Simulation summary

## O5V2 (Fdd2), electrons
HSE06 + SOC results
Seebeck coefficient at 300 K (doping 1e+18 per cm³): -684 μV/K
Seebeck coefficient at 300 K (doping 1e+19 per cm³): -486 μV/K
Seebeck coefficient at 300 K (doping 1e+20 per cm³): -290 μV/K
Seebeck coefficient at 300 K (doping 1e+21 per cm³): -116 μV/K

## BiRhSe (P2_13), holes
HSE06 + SOC results
Seebeck coefficient at 300 K (doping 1e+18 per cm³): 509 μV/K
Seebeck coefficient at 300 K (doping 1e+19 per cm³): 313 μV/K
Seebeck coefficient at 300 K (doping 1e+20 per cm³): 137 μV/K
Seebeck coefficient at 300 K (doping 1e+21 per cm³): 48 μV/K

## CsO3V (Pbcm), electrons
HSE06 + SOC results
remark: The electrons are so heavy that they may hop rather than move in bands, which the calculation assumes
Seebeck coefficient at 300 K (doping 1e+18 per cm³): -761 μV/K
Seebeck coefficient at 300 K (doping 1e+19 per cm³): -563 μV/K
Seebeck coefficient at 300 K (doping 1e+20 per cm³): -366 μV/K
Seebeck coefficient at 300 K (doping 1e+21 per cm³): -176 μV/K

## BaPtS2 (Cmcm), electrons
r²SCAN + SOC results
remark: The undoped crystal's own electrons and holes change the coefficient by 10 μV/K or more up to 10¹⁸ per cm³ at 300 K, up to 10²⁰ at 600 K and up to 10²⁰ at 900 K, and the second set's often at heavier doping and lower temperature too. Those values hang on the gap, and on giving electrons and holes the same relaxation time. r2SCAN usually makes a gap too narrow. HSE06 gives these bands a gap of 0.92 eV
Seebeck coefficient at 300 K (doping 1e+18 per cm³): -175 μV/K
Seebeck coefficient at 300 K (doping 1e+19 per cm³): -283 μV/K
Seebeck coefficient at 300 K (doping 1e+20 per cm³): -167 μV/K
Seebeck coefficient at 300 K (doping 1e+21 per cm³): -73 μV/K

## LiNaSe (Pnma), electrons
HSE06 + SOC results
Seebeck coefficient at 300 K (doping 1e+18 per cm³): -314 μV/K
Seebeck coefficient at 300 K (doping 1e+19 per cm³): -136 μV/K
Seebeck coefficient at 300 K (doping 1e+20 per cm³): -36 μV/K

## F6HfK2 (C2/c), electrons
r²SCAN + SOC results
remark: The electrons are so heavy that they may hop rather than move in bands, which the calculation assumes
Seebeck coefficient at 300 K (doping 1e+18 per cm³): -712 μV/K
Seebeck coefficient at 300 K (doping 1e+19 per cm³): -514 μV/K
Seebeck coefficient at 300 K (doping 1e+20 per cm³): -320 μV/K
Seebeck coefficient at 300 K (doping 1e+21 per cm³): -149 μV/K

## K3AlF6 (Fm-3m), electrons
HSE06 + SOC results
Seebeck coefficient at 300 K (doping 1e+18 per cm³): -417 μV/K
Seebeck coefficient at 300 K (doping 1e+19 per cm³): -225 μV/K
Seebeck coefficient at 300 K (doping 1e+20 per cm³): -75 μV/K

## C6H15NO8 (P2_1), holes
r²SCAN + SOC results
remark: The holes are so heavy that they may hop rather than move in bands, which the calculation assumes
Seebeck coefficient at 300 K (doping 1e+18 per cm³): 770 μV/K
Seebeck coefficient at 300 K (doping 1e+19 per cm³): 571 μV/K
Seebeck coefficient at 300 K (doping 1e+20 per cm³): 372 μV/K
Seebeck coefficient at 300 K (doping 1e+21 per cm³): 167 μV/K